Computed values

HSE06 run on orthorhombic Ba2InZrSe5 (Cmc21, no. 36) finished: calculated band gap Eg = 0.00 eV
r2SCAN+rVV10 run on tetragonal BaS2 (I4/mcm, no. 140) finished: u_rms,∥c(Ba, 298 K) = 0.099 Å, rms thermal displacement of Ba atoms normal to the c axis at 298 K = 0.110 Å, u_rms,∥c(S, 298 K) = 0.118 Å, rms thermal displacement of S atoms normal to the c axis at 298 K = 0.116 Å
r2SCAN run on hexagonal SrPt3Zn2 (P6/mmm, no. 191) finished: stiffness matrix element C11 = 214 GPa, stiffness matrix element C12 = 76.5 GPa, stiffness matrix element C13 = 99.0 GPa, stiffness matrix element C33 = 247 GPa, stiffness matrix element C44 = 61.4 GPa
PBEsol+DMFT at 600 K with a fixed double counting run on Mn3FeGe2 (Amm2), double counting: fixed, bands: pbesol, kelvin: 600 finished: magnetic-ion contribution to the states at the poorer edge of the DMFT gap (0 if there is no gap or a wide band sets it) = 0.00 %, average long-lived magnetic moment of the Mn atoms from DMFT = 3.00 Bohr magnetons
r2SCAN run on orthorhombic SmYbS3 (Cmcm, no. 63) (remark: 4f levels left out) finished: E above hull = 26 meV atom⁻¹, density = 6.10 g cm⁻³, net moment μ_net not counting the samarium 4f electrons = 0.00 μB per formula unit, energy of formation including the spin-orbit interaction = -2.230 eV atom⁻¹
r2SCAN run on Ta3Al2C (P4132), (111) surface, ending in Al over Ta3C finished: workfunction = 4.09 eV
r2SCAN run on CrAu14Al (Amm2) finished: electronic density of states N(EF) with SO coupling = 0.32 per eV per atom
HSE06 + SOC run on MgHfO3 (R-3), electrons finished: maximum PF/τ at 300 K = 37 ×10¹⁰ W/(m K² s), maximum PF/τ at 600 K = 48 ×10¹⁰ W/(m K² s), maximum PF/τ at 900 K = 51 ×10¹⁰ W/(m K² s)
r2SCAN run on cubic Pd6Bi2P (Fm-3m, no. 225) finished: electronic density of states at the Fermi level N(EF) = 0.26 per eV per atom
r2SCAN run on monoclinic Zr8C4N3 (C2/m, no. 12) finished: abs. cross section per particle volume (small sphere in water, 400–700 nm) = 20 μm²/μm³, abs. cross section per particle volume (small sphere in water, 700–1350 nm) = 7.2 μm²/μm³
r2SCAN run on tetragonal NbVMo2 (P4/mmm, no. 123) (remark: metallic, and in good metals electrons carry most of the heat) finished: κe (Wiedemann–Franz, 300 K) = 140 W/(m K), Pugh's ratio B/G = 3.39, longitudinal sound velocity = 5.97 km s⁻¹, transverse speed of sound = 2.75 km s⁻¹, Debye sound velocity vD = 3.10 km s⁻¹, characteristic Debye temperature Θ = 370 K, theoretical minimum κL = 1.0 W/(m K)
r2SCAN+U run on tetragonal Sr2GeO4 (I4/mmm, no. 139) finished: density = 5.70 g cm⁻³, decomposition energy (negative if stable) = 75 meV atom⁻¹